Simulation summary

According to DFT (r2SCAN), Sc2MgRh4In (R-3m) has a B0 of 152 GPa.
According to r2SCAN+rVV10, Ca5LaTe6 (C2/m) has a B0 of 44 GPa.